Formula	Functional	Remark	Result
amorphous Ge35Te35Se30	r²SCAN+rVV10	a learned potential made the glass	harmonic lattice specific heat C_V at 100 K 0.196 kJ/(kg K); harmonic lattice specific heat C_V at 150 K 0.228 kJ/(kg K); harmonic lattice specific heat C_V at 200 K 0.243 kJ/(kg K); harmonic lattice specific heat C_V at 250 K 0.250 kJ/(kg K); harmonic lattice specific heat C_V at 300 K 0.255 kJ/(kg K); harmonic lattice specific heat C_V at 400 K 0.260 kJ/(kg K)
amorphous B0.37N0.31H0.32 (2.618 g/cm3)	r²SCAN+rVV10	a learned potential made the glass; the glass is under strong stress	harmonic lattice specific heat C_V at 100 K 0.117 kJ/(kg K); harmonic lattice specific heat C_V at 150 K 0.283 kJ/(kg K); harmonic lattice specific heat C_V at 200 K 0.483 kJ/(kg K); harmonic lattice specific heat C_V at 250 K 0.696 kJ/(kg K); harmonic lattice specific heat C_V at 300 K 0.907 kJ/(kg K); harmonic lattice specific heat C_V at 400 K 1.28 kJ/(kg K)
amorphous Al2O3-doped La2O3 (12 mol% Al2O3)	r²SCAN+rVV10	a learned potential made the glass	harmonic lattice specific heat C_V at 100 K 0.179 kJ/(kg K); harmonic lattice specific heat C_V at 150 K 0.250 kJ/(kg K); harmonic lattice specific heat C_V at 200 K 0.297 kJ/(kg K); harmonic lattice specific heat C_V at 250 K 0.328 kJ/(kg K); harmonic lattice specific heat C_V at 300 K 0.350 kJ/(kg K); harmonic lattice specific heat C_V at 400 K 0.375 kJ/(kg K)
amorphous Ta2O5-SrO (molar ratio 43.9:56.1)	r²SCAN+rVV10	a learned potential made the glass	harmonic lattice specific heat C_V at 500 K 0.371 kJ/(kg K); harmonic lattice specific heat C_V at 600 K 0.383 kJ/(kg K)
amorphous Si37B34Y29 oxide	r²SCAN+rVV10	a learned potential made the glass	harmonic lattice specific heat C_V at 100 K 0.239 kJ/(kg K); harmonic lattice specific heat C_V at 150 K 0.363 kJ/(kg K); harmonic lattice specific heat C_V at 200 K 0.465 kJ/(kg K); harmonic lattice specific heat C_V at 250 K 0.548 kJ/(kg K); harmonic lattice specific heat C_V at 300 K 0.618 kJ/(kg K); harmonic lattice specific heat C_V at 400 K 0.722 kJ/(kg K)
amorphous Ta2O5-SiO2-TiO2-Ga2O3 (molar ratio 54:20.6:20.6:4.8)	r²SCAN+rVV10	a learned potential made the glass	harmonic lattice specific heat C_V at 500 K 0.411 kJ/(kg K); harmonic lattice specific heat C_V at 600 K 0.427 kJ/(kg K)
amorphous Se34Ge31Sb30S5	r²SCAN+rVV10	a learned potential made the glass	harmonic lattice specific heat C_V at 500 K 0.280 kJ/(kg K); harmonic lattice specific heat C_V at 600 K 0.282 kJ/(kg K)
amorphous Se51Te34As15	r²SCAN+rVV10	a learned potential made the glass	harmonic lattice specific heat C_V at 100 K 0.202 kJ/(kg K); harmonic lattice specific heat C_V at 150 K 0.230 kJ/(kg K); harmonic lattice specific heat C_V at 200 K 0.243 kJ/(kg K); harmonic lattice specific heat C_V at 250 K 0.250 kJ/(kg K); harmonic lattice specific heat C_V at 300 K 0.253 kJ/(kg K); harmonic lattice specific heat C_V at 400 K 0.257 kJ/(kg K)
amorphous SnO2-SiO2-WO3 (molar ratio 80:12:8)	r²SCAN+rVV10	a learned potential made the glass	harmonic lattice specific heat C_V at 500 K 0.458 kJ/(kg K); harmonic lattice specific heat C_V at 600 K 0.476 kJ/(kg K)
amorphous In39Sn38Ga23 oxide	r²SCAN+rVV10	a learned potential made the glass	harmonic lattice specific heat C_V at 100 K 0.166 kJ/(kg K); harmonic lattice specific heat C_V at 150 K 0.245 kJ/(kg K); harmonic lattice specific heat C_V at 200 K 0.306 kJ/(kg K); harmonic lattice specific heat C_V at 250 K 0.352 kJ/(kg K); harmonic lattice specific heat C_V at 300 K 0.386 kJ/(kg K); harmonic lattice specific heat C_V at 400 K 0.428 kJ/(kg K)
amorphous Ga50Sn23Zn18Zr9 oxide	r²SCAN+rVV10	a learned potential made the glass	harmonic lattice specific heat C_V at 100 K 0.190 kJ/(kg K); harmonic lattice specific heat C_V at 150 K 0.284 kJ/(kg K); harmonic lattice specific heat C_V at 200 K 0.356 kJ/(kg K); harmonic lattice specific heat C_V at 250 K 0.411 kJ/(kg K); harmonic lattice specific heat C_V at 300 K 0.451 kJ/(kg K); harmonic lattice specific heat C_V at 400 K 0.503 kJ/(kg K)
amorphous Al2O3-Li2O-SrO (molar ratio 51.3:16.8:31.9)	r²SCAN+rVV10	a learned potential made the glass	harmonic lattice specific heat C_V at 100 K 0.255 kJ/(kg K); harmonic lattice specific heat C_V at 150 K 0.404 kJ/(kg K); harmonic lattice specific heat C_V at 200 K 0.528 kJ/(kg K); harmonic lattice specific heat C_V at 250 K 0.628 kJ/(kg K); harmonic lattice specific heat C_V at 300 K 0.706 kJ/(kg K); harmonic lattice specific heat C_V at 400 K 0.812 kJ/(kg K)